[r²SCAN] Ba2PtAg3 in Fmmm: DOS at EF = 0.36 per eV per atom